crystal  space group  system  theory  remark  result
scheelite-type calcium molybdate  -  manganese dopant on a molybdenum site  DD-RSH-CAM  further charges may be stable  free-to-bound emission linewidth at 300 K (electron capture in charge state 0) 0.72 eV
HgPbP14  Pnma  germanium dopant on a phosphorus site, Wyckoff position 4c at (0.09, 0.25, 0.39)  r²SCAN with HSE06 band edges  further charges may be stable  free-to-bound emission linewidth at 300 K (electron capture in charge state 0) 0.26 eV
Rb2NaAl6F21  C2  magnesium dopant on an aluminum site, Wyckoff position 4c at (0.19, 0.72, 0.31)  r²SCAN with HSE06 band edges  further charges may be stable; By its imaginary polar vibration the perfect crystal would distort at 0 K, and these numbers are for the undistorted form  free-to-bound emission linewidth at 300 K (electron capture in charge state 0) 0.82 eV
Rb2CuTaSe4  Fddd  W on Ta's site  r²SCAN+rVV10 with HSE06 band edges  -  FWHM at 300 K of the luminescence from hole capture by a centre of charge 0 0.27 eV
Sr3Ge2B6O16  P-1  boron on the germanium site  r²SCAN with HSE06 band edges  further charges may be stable  free-to-bound emission linewidth at 300 K (electron capture in charge state 0) 0.96 eV
Y2WO6 (yttrium oxytungstate)  P2_12_12_1  chlorine dopant on an oxygen site, site 4a: 0.18 0.64 0.82  r²SCAN with HSE06 band edges  further charges may be stable  FWHM at 300 K of the luminescence from hole capture by a centre of charge 0 0.68 eV
Sr3Te2S  I4/mmm  missing strontium atom, site 2a: 0 0 0  r²SCAN+rVV10 with HSE06 band edges  -  free-to-bound emission linewidth at 300 K (electron capture in charge state -1) 0.37 eV
Hf3O3N2  Cmcm  missing hafnium atom, Wyckoff position 4c at (0, 0.19, 0.25)  r²SCAN with HSE06 band edges  -  FWHM at 300 K of the luminescence from hole capture by a centre of charge -1 0.74 eV
Zn4O(AsO4)2  P2_1/c  missing oxygen atom, 4e Wyckoff site, (x, y, z) = (0.49, 0.17, 0.01)  r²SCAN with HSE06 band edges  further charges may be stable  FWHM at 300 K of the luminescence from hole capture by a centre of charge 0 0.64 eV
M-LiTa3O8  -  nitrogen dopant on an oxygen site, Wyck. 8f, x/a = 0.12, y/b = 0.32, z/c = 0.08  r²SCAN with HSE06 band edges  -  free-to-bound emission linewidth at 300 K (electron capture in charge state 0) 0.73 eV
ZnAlAsS  R3m  lithium dopant on a zinc site  r²SCAN with HSE06 band edges  further charges may be stable  free-to-bound emission linewidth at 300 K (electron capture in charge state 0) 0.45 eV
WO3 (tungsten(VI) oxide)  P2_1/c  interstitial iron atom  hybrid DFT (HSE06)  further charges may be stable  FWHM at 300 K of the luminescence from hole capture by a centre of charge +2 0.71 eV
B2CS  I-42d  interstitial C  r²SCAN with HSE06 band edges  further charges may be stable  free-to-bound emission linewidth at 300 K (electron capture in charge state +1) 0.44 eV
SrS3 (strontium trisulfide)  P-42_1m  missing sulfur atom, 4e Wyckoff site, (x, y, z) = (0.18, 0.68, 0.47)  r²SCAN with HSE06 band edges  further charges may be stable  free-to-bound emission linewidth at 300 K (electron capture in charge state +1) 0.31 eV
Rb2TbYO4  P-3m1  missing rubidium atom  r²SCAN with HSE06 band edges  further charges may be stable  free-to-bound emission linewidth at 300 K (electron capture in charge state 0) 0.58 eV
α-pentalithium aluminate  -  lithium on the aluminum site  r²SCAN with HSE06 band edges  further charges may be stable  free-to-bound emission linewidth at 300 K (electron capture in charge state -1) 0.71 eV
sodalite-type Mg4P6N12S  -  fluorine dopant on a sulfur site  r²SCAN with HSE06 band edges  -  FWHM at 300 K of the luminescence from hole capture by a centre of charge 0 0.65 eV
Sr5Ga6O14  P2_1/c  gallium self-interstitial  r²SCAN with HSE06 band edges  further charges may be stable  free-to-bound emission linewidth at 300 K (electron capture in charge state +2) 0.75 eV
ordered Mg0.2Cd0.8S  I-4  lithium dopant on a magnesium site  r²SCAN+rVV10 with HSE06 band edges  -  free-to-bound emission linewidth at 300 K (electron capture in charge state 0) 0.43 eV
MgGeP2 (magnesium germanium phosphide)  I-42d  antimony dopant on a germanium site  r²SCAN with HSE06 band edges  -  FWHM at 300 K of the luminescence from hole capture by a centre of charge 0 0.35 eV
Rb2Li2SiO4  P-1  silicon on the lithium site, 2i position, fractional coordinates 0.43, 0.19, 0.44  r²SCAN with HSE06 band edges  further charges may be stable  free-to-bound emission linewidth at 300 K (electron capture in charge state +3) 0.79 eV
beta-Li3PO4  Pmn21  C on O's site, site 4b at 0.21 0.69 0.4  r²SCAN with HSE06 band edges  -  FWHM at 300 K of the luminescence from hole capture by a centre of charge -1 0.84 eV
majindeite (Mg2Mo3O8)  -  chlorine dopant on an oxygen site, site 2a: 0 0 0.05  r²SCAN with HSE06 band edges  -  FWHM at 300 K of the luminescence from hole capture by a centre of charge 0 0.49 eV
B-niobium(V) oxide  -  chlorine dopant on an oxygen site, Wyck. 8f, x/a = 0.11, y/b = 0.45, z/c = 0.97  r²SCAN with HSE06 band edges  further charges may be stable  FWHM at 300 K of the luminescence from hole capture by a centre of charge 0 0.53 eV